* ErFe4Ge2 in P4_2/mnm, No. 136: DFT (r2SCAN) density 8.49 g/cm^3
* BaNd2MnO5 in I4/mcm, No. 140: r²SCAN+U density 6.85 g/cm^3, formation energy with respect to competing phases 15 meV atom⁻¹
* CrNiSi in Pnma, No. 62: DFT (r2SCAN) density 6.25 g/cm^3
* amorphous ITZO (Sn:Zn:In = 62:30:8): r²SCAN+rVV10 (remark: a learned potential made the glass) density 6.452 g/cm^3, Young's modulus E 118.151 GPa, average cation coordination 5.476, average bond distance 2.064 Å, E_form -1.724 eV atom⁻¹
* amorphous Se-As (15 at.% As, balance Se): r²SCAN+rVV10 (remark: a learned potential made the glass) density 4.246 g/cm^3, Young's modulus E 12.039 GPa, average number of nearest neighbors per atom 2.156, average bond distance 2.385 Å, E_form 0.051 eV atom⁻¹
* Mn2CuMoO6 in R3, No. 146: DFT (PBEsol) density 5.988 g/cm^3, mean NN distance 1.930 Å, length of lattice vector a 4.985 Å, c-axis lattice parameter 14.12 Å, ⟨dNN⟩ (Cu site, 6-fold coordination) 2.155 Å
* BaNi2P8 in Fm-3m, No. 225: DFT (r2SCAN) density 3.95 g/cm^3, formation energy with respect to competing phases 200 meV atom⁻¹, E_coh 3.84 eV atom⁻¹, DOS(EF) 0.89 per eV per atom
* GeSe3 in Pna2_1, No. 33: r²SCAN+rVV10 density 4.67 g/cm^3, formation energy with respect to competing phases 27 meV atom⁻¹, E_coh 3.24 eV atom⁻¹ [experiment: GeSe3 (amorphous): density = 4.355 g/cm³ (293 K)]
* Ba2Au2Al6Si3 in I4mm, No. 107: DFT (r2SCAN) density 5.63 g/cm^3
* SrGeSi4 in P-3m1, No. 164: DFT (r2SCAN) density 3.38 g/cm^3, formation energy with respect to competing phases 42 meV atom⁻¹, E_coh 4.26 eV atom⁻¹, DOS(EF) 0.05 per eV per atom
* BiGa3O6 in P2_1/c, No. 14: r²SCAN+rVV10 density 7.79 g/cm^3, formation energy with respect to competing phases 48 meV atom⁻¹, E_coh 4.78 eV atom⁻¹
* RePd5Sn in P4/mmm, No. 123: DFT (r2SCAN) density 11.94 g/cm^3, mean NN distance 2.735 Å, c-axis lattice parameter 7.700 Å, ⟨dNN⟩ (Sn site, 8-fold coordination) 2.734 Å